Calculated properties

When NaAgC2 (P4/mmm) is calculated with r2SCAN, the m* of holes parallel to the (001) plane is 0.82 m0 and the hole effective mass along the c axis is 1.2 m0.
When ThNH (F-43m) is calculated with r2SCAN, the Th 6d electron count per atom (filled states) is 2.0, the DOS-weighted average of E − E_VBM over occupied Th 6d states is -2.57 eV, the Th 5f electron count per atom (filled states) is 0.6, the DOS-weighted average of E − E_VBM over occupied Th 5f states is -1.11 eV, the N 2p electron count per atom (filled states) is 3.9 and the DOS-weighted average of E − E_VBM over occupied N 2p states is -1.20 eV.